{"formula": "MgS3Zn2", "sg": "Imm2", "case": "N dopant on a S site (NS), site 2b at 0 0.5 0.23, in the growth that favours it most", "xc": "r²SCAN with HSE06 band edges", "formation energy E_f of the defect with charge 0 for a Fermi level at the top of the valence band [eV]": 2.49, "formation energy E_f of the defect with charge -1 for a Fermi level at the top of the valence band [eV]": 3.40}
{"formula": "TlSbP2Se6", "sg": "P21", "case": "P vacancy, site 2a at 0.3 0.51 0.19, in the growth that favours it most", "xc": "r²SCAN+rVV10 with HSE06 band edges", "formation energy E_f of the defect with charge +1 for a Fermi level at the top of the valence band [eV]": 0.15, "formation energy E_f of the defect with charge -1 for a Fermi level at the top of the valence band [eV]": 1.96, "formation energy E_f of the defect with charge -3 for a Fermi level at the top of the valence band [eV]": 4.77}
{"formula": "Mn2CoSn3", "sg": "Cmmm", "case": "(041) surface", "xc": "r²SCAN", "vacuum work function [eV]": 4.21}
{"formula": "Y2AgSn", "sg": "Amm2", "xc": "HSE06", "min. optical phonon freq. at Γ (imag. as negative) [cm^-1]": 77.55}
{"formula": "amorphous Si3N4", "case": "Fe interstitial defect (Fe_i), mean over sites", "xc": "HSE06", "remark": "this method missed its lab check in oxides; a learned potential made the glass", "vertical (Franck–Condon) +3 → +2 transition level above the VBM [eV]": 0.16, "vertical transition level (+3 → +2), depth below the conduction band minimum [eV]": 4.00, "vertical (Franck–Condon) +2 → +1 transition level above the VBM [eV]": 2.68, "vertical transition level (+2 → +1), depth below the conduction band minimum [eV]": 1.53, "vertical (Franck–Condon) +1 → +2 transition level above the VBM [eV]": 0.60, "vertical transition level (+1 → +2), depth below the conduction band minimum [eV]": 3.61}
{"formula": "ErMn2Si2", "sg": "I4/mmm", "case": "(103) face, terminated by Mn over Si", "xc": "r²SCAN", "outward relaxation of surface Mn atoms relative to the slab center [angstrom]": -0.07}
{"formula": "SnTeU", "sg": "P4/nmm", "xc": "r²SCAN+rVV10", "Fermi-level DOS including spin-orbit effects [per eV per atom]": 1.04}
{"formula": "BaLa2O8Si2", "sg": "C2/c", "xc": "r²SCAN", "magnetic moment [Bohr magnetons per atom]": 0.00}
{"formula": "KNbO(P2O7)", "sg": "P21/c", "xc": "r²SCAN", "abs(CQ) for Nb [MHz]": 51.5, "highest nuclear quadrupole resonance frequency of niobium [MHz]": 8.56}
{"formula": "NiO6RuSb", "sg": "P-31c", "case": "at 300 K", "xc": "r²SCAN+U", "Λ_median of heat-carrying phonons [nm]": 57, "median speed of heat-carrying phonons [km/s]": 3.3, "median heat-carrier lifetime [ps]": 14}
{"formula": "film of Zr2Co on Ge(001)", "xc": "r²SCAN", "interfacial energy σ [J m-2]": -0.41}
{"formula": "Ca2AgAu3Zn4", "sg": "P-4m2", "xc": "r²SCAN", "bulk modulus B [GPa]": 77}
{"formula": "Br6MgRbTl", "sg": "P312", "xc": "r²SCAN+rVV10", "abs(CQ) for Br [MHz]": 181, "highest nuclear quadrupole resonance frequency of bromine [MHz]": 98.1}
{"formula": "PbYZr", "sg": "P4/nmm", "xc": "GGA-PBEsol", "volume [A^3/atom]": 25.9}
{"formula": "Al2AuCsTe4", "sg": "C2/c", "xc": "HSE06", "calculated electronic band gap [eV]": 2.34}
{"formula": "Ba3NbO9Ti2", "sg": "P-3m1", "xc": "r²SCAN+U", "mean atoms-in-molecules (AIM) charge on Ba [e]": 1.57, "mean atoms-in-molecules (AIM) charge on Ti [e]": 2.26, "mean atoms-in-molecules (AIM) charge on Nb [e]": 2.71, "mean atoms-in-molecules (AIM) charge on O [e]": -1.33}
{"formula": "AgNbO8P2", "sg": "C2/m", "xc": "r²SCAN", "pressure derivative of the band gap [meV/GPa]": -207, "calculated derivative of the band gap with respect to ln V [eV]": 2.44, "calculated direct-gap volume deformation potential aV [eV]": 2.23, "bulk modulus under hydrostatic loading [GPa]": 11.8}
{"formula": "Au(100)/PbZrO3(001) junction", "xc": "r²SCAN+rVV10", "remark": "this method failed a lab check: work of separation", "work of separation (WoS) [J m-2]": 1.12}
{"formula": "HfInZr2", "sg": "P4/mmm", "xc": "r²SCAN", "number of 5d electrons per hafnium atom in filled states": 2.9, "occupied Hf 5d band center relative to the Fermi level [eV]": -1.48, "number of 4d electrons per zirconium atom in filled states": 3.1, "occupied Zr 4d band center relative to the Fermi level [eV]": -1.45, "number of 5s electrons per indium atom in filled states": 1.1, "occupied In 5s band center relative to the Fermi level [eV]": -6.04}
{"formula": "Ag3F2O", "sg": "Pnma", "xc": "r²SCAN", "magnetic moment [Bohr magnetons per atom]": 0.00}
{"formula": "C2CuNa", "sg": "P4/mmm", "case": "-2% biaxial strain in the (110) plane", "xc": "r²SCAN", "remark": "doubtful", "static dielectric constant ε0": 6.7}
{"formula": "barium platinate", "sg": "P63mc", "xc": "r²SCAN", "remark": "signs depend on the cell's orientation", "second-order NLO tensor element d33 [pm/V]": -3.53, "second-order NLO tensor element d31 [pm/V]": -1.50}
{"formula": "Cu2PtSe4", "sg": "Imma", "xc": "r²SCAN", "intraband plasma frequency [eV]": 2.51, "rms band velocity at the Fermi level [×10⁵ m/s]": 3.11, "product of resistivity and mean free path [×10⁻¹⁶ Ω m²]": 25.9, "minimum plasma energy ħω_p [eV]": 1.98, "maximum plasma frequency [eV]": 2.97, "ρλ along the most favorable axis [×10⁻¹⁶ Ω m²]": 20.2}
{"formula": "lead potassium sulfate", "sg": "R-3m", "case": "H interstitial defect (H_i)", "xc": "HSE06", "charge-state transition level (+/−) referenced to the VBM [eV]": 4.25, "charge-state transition level (+/−) under the CBM [eV]": 1.81}
{"formula": "Sr3Ir4In4", "sg": "I-43m", "case": "(100) surface, ending in half a plane of Sr over 2 Ir", "xc": "r²SCAN", "vacuum work function [eV]": 2.51}
{"formula": "CuIn3La3Pt2", "sg": "P-62m", "xc": "r²SCAN", "modulus of rigidity (G) [GPa]": 35.5, "E-modulus [GPa]": 93.5, "Poisson's ratio": 0.32, "crystal density [g/cc]": 9.41, "bulk modulus under hydrostatic loading [GPa]": 84.1, "universal anisotropy index A^U": 0.54}
{"formula": "F3N2Pd2", "sg": "C2/m", "xc": "r²SCAN+rVV10", "largest spin magnetic moment in an atom-centered sphere [Bohr magnetons]": 0.34}
{"formula": "Cd3Na2O4", "sg": "C2/m", "xc": "r²SCAN", "energy separation between the two highest valence bands [eV]": 0.13}
{"formula": "barium zinc fluoride", "sg": "Cmc21", "case": "S dopant on a F site (SF), site 4a at 0 0.08 0.55, in the growth that favours it most", "xc": "r²SCAN with HSE06 band edges", "remark": "further charges may be stable", "formation energy E_f of the defect with charge 0 for a Fermi level at the top of the valence band [eV]": 2.50, "formation energy E_f of the defect with charge -1 for a Fermi level at the top of the valence band [eV]": 5.57}
{"formula": "La0.5Bi0.5Sc0.75Y0.25O3/PbHfxSn1−xO3 (x = 0.25), coherently strained to (001)-oriented La0.5Bi0.5Sc0.75Y0.25O3", "xc": "a dielectric-dependent hybrid with spin–orbit coupling", "remark": "this method failed a lab check: barrier for electrons", "CBO (second layer − the first layer) [eV]": -0.304}
{"formula": "Co4MgZn3", "sg": "P4/mmm", "xc": "rVV10", "density of states within about 0.2 eV of the Fermi energy [states/eV per atom]": 1.403, "spin polarisation in the vicinity of the Fermi level [%]": -77.50, "maximum spin magnetic moment on a single atom [Bohr magnetons]": 1.280}
{"formula": "B2Rh3", "sg": "Fdd2", "xc": "r²SCAN", "bulk modulus B [GPa]": 244}